DFT results

formula & method & remark & result \\
\hline
cubic NdSe(100)/tetragonal Ti5Si4(001) interface & r2SCAN+rVV10 & - & work of separation 1.62 J/m²; shortest distance across 2.56 Å; contact potential -1.09 eV \\
D88 Ti5Si3(0001)/cubic GaP(111)B interface & r2SCAN+rVV10 & this method failed a lab check: work of separation & work of separation 2.96 J/m² \\
monoclinic V2O5(001)/orthorhombic MoO3(100) interface & r2SCAN+rVV10 & - & work of separation 0.16 J/m²; shortest distance across 2.57 Å; interface dipole -0.04 eV \\
cubic SiC2N4(110)/cubic AlAs(110) interface & r2SCAN+rVV10 & - & work of separation 0.77 J/m²; shortest distance across 1.86 Å; interface dipole 0.89 eV \\
rhombohedral GeSb2Te4(0001)/cubic GeTe(111) interface & r2SCAN+rVV10 & - & work of separation 0.49 J/m²; shortest distance across 3.13 Å \\
C2/c Pd5B2(100) on P63/mmc MoSe2(0001) & r2SCAN+rVV10 & this method failed a lab check: work of separation & work of separation 1.17 J/m² \\
hexagonal NbN(10-10)/L12 Ni3Si(110) interface, lattice match 2 & r2SCAN+rVV10 & - & work of separation 3.36 J/m²; shortest distance across 1.89 Å; contact potential 1.16 eV \\
Pmc21 AlInN2(110) [wurtzite (10-10)] on P21/c HfO2(10-1) & r2SCAN+rVV10 & - & work of separation 2.43 J/m²; shortest distance across 1.81 Å; interface dipole -0.50 eV \\
pyrite CoS2(100)/orthorhombic Sb2S3(100) interface & r2SCAN+rVV10 & this method failed a lab check: work of separation & work of separation 0.29 J/m² \\
rhombohedral InBO3(10-11)/monoclinic ScAl3N4(010) [wurtzite (11-20)] interface & r2SCAN+rVV10 & - & work of separation 2.10 J/m²; shortest distance across 1.48 Å; interface dipole 0.61 eV \\
Cmce CoGe2(201) on Immm Na2PtO2(001) & r2SCAN+rVV10 & this method failed a lab check: work of separation & work of separation 0.64 J/m² \\
orthorhombic PtSi(101)/cubic BP(110) interface & r2SCAN+rVV10 & this method failed a lab check: work of separation & work of separation 1.93 J/m² \\